FeB-type HfSi (Pnma)
functional: r²SCAN+rVV10
shear modulus of elasticity: 106 GPa
Young's modulus: 261 GPa

Mg-Zr-Ti compound MgZr3Ti (C2/m)
functional: r2SCAN meta-GGA
shear modulus of elasticity: 38.8 GPa
Young's modulus: 100 GPa
Poisson ratio (ν): 0.29
D_calc: 5.25 g/cm^3
modulus of hydrostatic compression: 81.0 GPa
A^U: 0.07

Ni2CrSe4 (nickel chromium selenide) (C2/m)
functional: r2SCAN meta-GGA
shear modulus of elasticity: 32 GPa
Young's modulus: 84 GPa

FeIr4Al5 (P4/mmm)
functional: r2SCAN meta-GGA
shear modulus of elasticity: 147 GPa
Young's modulus: 367 GPa
Poisson ratio (ν): 0.25
D_calc: 12.3 g/cm^3
modulus of hydrostatic compression: 243 GPa
A^U: 0.00

MnTi2O5 (manganese titanium oxide) (C2/c)
functional: r²SCAN+U
shear modulus of elasticity: 76.4 GPa
Young's modulus: 200 GPa
Poisson ratio (ν): 0.31
D_calc: 4.34 g/cm^3
modulus of hydrostatic compression: 175 GPa
A^U: 0.22

MgNiO3 (R-3)
functional: r²SCAN+U
shear modulus of elasticity: 102 GPa
Young's modulus: 259 GPa
Poisson ratio (ν): 0.27
D_calc: 4.68 g/cm^3
modulus of hydrostatic compression: 185 GPa
A^U: 0.03

Sc2CrSbO8 (Cmmm)
functional: r²SCAN+U
shear modulus of elasticity: 98.3 GPa
Young's modulus: 253 GPa
Poisson ratio (ν): 0.29
D_calc: 4.82 g/cm^3
modulus of hydrostatic compression: 197 GPa
A^U: 1.8

Ta-Nb-Al compound Ta2Nb3Al (Cmmm)
functional: r2SCAN meta-GGA
shear modulus of elasticity: 50.0 GPa
Young's modulus: 137 GPa
Poisson ratio (ν): 0.37
D_calc: 10.5 g/cm^3
modulus of hydrostatic compression: 176 GPa
A^U: 0.82

LaYRhGa (Amm2)
functional: r2SCAN meta-GGA
shear modulus of elasticity: 25.5 GPa
Young's modulus: 68.4 GPa
Poisson ratio (ν): 0.34
D_calc: 6.85 g/cm^3
modulus of hydrostatic compression: 71.1 GPa
A^U: 0.55

CaMnF6 (R-3)
functional: r²SCAN+U
shear modulus of elasticity: 17.7 GPa
Young's modulus: 38.4 GPa
Poisson ratio (ν): 0.09
D_calc: 3.13 g/cm^3
modulus of hydrostatic compression: 12.6 GPa
A^U: 7.2
measured: density = 3.07 g/cm³ (LiSbF6 type, powder, X-ray density)

ScMgTl (P63/mmc)
functional: r2SCAN meta-GGA
shear modulus of elasticity: 36 GPa
Young's modulus: 91 GPa

La-Rh-Zn compound La2RhZn16 (R3m)
functional: r2SCAN meta-GGA
shear modulus of elasticity: 45.0 GPa
Young's modulus: 116 GPa
Poisson ratio (ν): 0.29
D_calc: 7.69 g/cm^3
modulus of hydrostatic compression: 90.0 GPa
A^U: 0.03

La5InSe4 (lanthanum indium selenide) (I4/m)
functional: r²SCAN+rVV10
shear modulus of elasticity: 34.5 GPa
Young's modulus: 88.2 GPa
Poisson ratio (ν): 0.28
D_calc: 6.32 g/cm^3
modulus of hydrostatic compression: 66.0 GPa
A^U: 2.2

Ta-Co-Rh-Pd compound TaCoRhPd (Pmmm)
functional: r2SCAN meta-GGA
shear modulus of elasticity: 123 GPa
Young's modulus: 314 GPa
Poisson ratio (ν): 0.28
D_calc: 13.3 g/cm^3
modulus of hydrostatic compression: 235 GPa
A^U: 0.53

Sr2Pd4GeAs3 (P-4m2)
functional: r2SCAN meta-GGA
shear modulus of elasticity: 29.1 GPa
Young's modulus: 79.1 GPa
Poisson ratio (ν): 0.36
D_calc: 7.51 g/cm^3
modulus of hydrostatic compression: 94.2 GPa
A^U: 0.26

Lu2InC (lutetium indium carbide) (P6_3/mmc)
functional: r2SCAN meta-GGA
shear modulus of elasticity: 54 GPa
Young's modulus: 132 GPa

ZrPd9Ga2 (P4/mmm)
functional: r2SCAN meta-GGA
shear modulus of elasticity: 58.1 GPa
Young's modulus: 157 GPa
Poisson ratio (ν): 0.35
D_calc: 10.9 g/cm^3
modulus of hydrostatic compression: 176 GPa
A^U: 1.2

Ir2GeSb (Pmc2_1)
functional: r2SCAN meta-GGA
shear modulus of elasticity: 78.8 GPa
Young's modulus: 205 GPa
Poisson ratio (ν): 0.30
D_calc: 13.8 g/cm^3
modulus of hydrostatic compression: 169 GPa
A^U: 0.12

Mg-Ag-Zn compound Mg4AgZn3 (R-3m)
functional: r2SCAN meta-GGA
shear modulus of elasticity: 26.4 GPa
Young's modulus: 69.3 GPa
Poisson ratio (ν): 0.31
D_calc: 4.76 g/cm^3
modulus of hydrostatic compression: 61.0 GPa
A^U: 5.6

NbWMo (I4mm)
functional: r2SCAN meta-GGA
shear modulus of elasticity: 113 GPa
Young's modulus: 296 GPa
Poisson ratio (ν): 0.31
D_calc: 12.6 g/cm^3
modulus of hydrostatic compression: 254 GPa
A^U: 0.19

BaTe3O8 (C2/c)
functional: r2SCAN meta-GGA
shear modulus of elasticity: 26.8 GPa
Young's modulus: 65.5 GPa
Poisson ratio (ν): 0.22
D_calc: 5.64 g/cm^3
modulus of hydrostatic compression: 34.9 GPa
A^U: 1.4

Mg2Cd2Te3Se (C2)
functional: r²SCAN+rVV10
shear modulus of elasticity: 14 GPa
Young's modulus: 38 GPa

Ca3ErO4 (calcium erbium oxide) (Pm-3m)
functional: r2SCAN meta-GGA
shear modulus of elasticity: 91 GPa
Young's modulus: 224 GPa

Na3Cu3O4 (sodium copper oxide) (C2/m)
functional: r²SCAN+U
shear modulus of elasticity: 35 GPa
Young's modulus: 90 GPa

HgMoS2 (mercury molybdenum sulfide) (R3m)
functional: r²SCAN+rVV10
shear modulus of elasticity: 20 GPa
Young's modulus: 54 GPa

HfTiN (hafnium titanium nitride) (Cmmm)
functional: r2SCAN meta-GGA
shear modulus of elasticity: 114 GPa
Young's modulus: 290 GPa

CuInTe2 (copper indium ditelluride) (I-42d)
functional: r2SCAN meta-GGA
shear modulus of elasticity: 22 GPa
Young's modulus: 57 GPa
measured: Young's modulus = 64 GPa (chalcopyrite, ultrasound)

Zr-Nb-Al compound ZrNbAl6 (P4/mmm)
functional: r2SCAN meta-GGA
shear modulus of elasticity: 105 GPa
Young's modulus: 245 GPa
Poisson ratio (ν): 0.17
D_calc: 4.33 g/cm^3
modulus of hydrostatic compression: 122 GPa
A^U: 0.31

(C4H10O2N)Cl·H2O (P1)
functional: r²SCAN+rVV10
shear modulus of elasticity: 7.9 GPa
Young's modulus: 20.3 GPa
Poisson ratio (ν): 0.28
D_calc: 1.44 g/cm^3
modulus of hydrostatic compression: 14.7 GPa
A^U: 0.96

CsTh6Al7Sn2Si9 (P-6m2)
functional: r2SCAN meta-GGA
shear modulus of elasticity: 33 GPa
Young's modulus: 86 GPa

Bi3TaO7 (P-1)
functional: r²SCAN+rVV10
shear modulus of elasticity: 39 GPa
Young's modulus: 101 GPa

C4H7N5O (P-1)
functional: r²SCAN+rVV10
shear modulus of elasticity: 9.8 GPa
Young's modulus: 25.4 GPa
Poisson ratio (ν): 0.29
D_calc: 1.65 g/cm^3
modulus of hydrostatic compression: 17.6 GPa
A^U: 6.6